First-principles data

| compound | space group | system | method | remark | maximum power factor divided by relaxation time at 300 K [×10¹⁰ W/(m K² s)] | maximum power factor divided by relaxation time at 600 K [×10¹⁰ W/(m K² s)] | maximum power factor divided by relaxation time at 900 K [×10¹⁰ W/(m K² s)] |
|---|---|---|---|---|---|---|---|
| Ga2CaP2 | P6_3/mmc | holes | r²SCAN+SOC | The undoped crystal's own electrons and holes change the coefficient by 10 μV/K or more up to 10¹⁸ per cm³ at 600 K and up to 10¹⁹ at 900 K, and the second set's often at heavier doping and lower temperature too. Those values hang on the gap, and on giving electrons and holes the same relaxation time. r2SCAN usually makes a gap too narrow. HSE06 gives these bands a gap of 0.76 eV | 2.3 | 6.3 | 11 |